DFT results

orthorhombic In2SnO5 (Pnnm) was studied in r²SCAN, where its calculated bandgap equals 1.68 eV.

rhombohedral Sn3MgSe2Te2 (R3m) (lattice fixed to that of Pb3MgSe2Te2) was studied in HSE, where its calculated bandgap equals 0.35 eV.

tetragonal Mn3O4 (I4_1/amd) (DFT+U geometry obtained with the r2SCAN functional) was studied in TASK, where its calculated bandgap equals 1.06 eV.

tetragonal InGa2AsSb2 (I-4m2) was studied in WC, where its calculated bandgap equals 0.00 eV.

Within r²SCAN, triclinic Cu8Ga7TaO16 (P1) is found to have a calculated bandgap of 0.84 eV.

K2HgSnTe4 (I-4) was studied in DD-RSH-CAM with spin-orbit coupling, where its calculated bandgap equals 1.79 eV.

Within HSE, hexagonal Ti3Co (P6_3/mmc) (lattice fixed to that of Ti3Ga) is found to have a calculated bandgap of 0.00 eV. Measurements on unstrained Ti3Co (phase not stated) find a band gap of 0 eV (a metal, no gap).

Within HSE, monoclinic NaAgZrS3 (P2_1/m) is found to have a calculated bandgap of 2.15 eV.

Within HSE06+D3, rhombohedral CaGa2P2 (R-3m) is found to have a calculated bandgap of 0.61 eV.

Within SCAN, SrAuGaN (P4/nmm) is found to have a calculated bandgap of 0.00 eV.

Within HSE, triclinic C12H16Cl4N2O6Pd (P-1) is found to have a calculated bandgap of 3.07 eV.

rhombohedral Sr2Zr7O16 (R-3) was studied in GW (G₀W₀@r²SCAN), where its calculated bandgap equals 6.13 eV.

Within HSE, LiV4OF11 (P1) is found to have a calculated bandgap of 1.98 eV.

trigonal ZrTi2S5Se (P3m1) was studied in r²SCAN+D3(BJ) (remark: doubtful: the gap is so narrow that the bands may be crossed or inverted), where its calculated bandgap equals 0.02 eV.

Within r²SCAN+rVV10, monoclinic Rb3ThNp2S6 (C2/m) is found to have a calculated bandgap of 0.00 eV.

Within r²SCANh+SOC, tetragonal ordered In0.2Al0.8Sb0.4As0.6 (I-4m2) is found to have a calculated bandgap of 1.39 eV.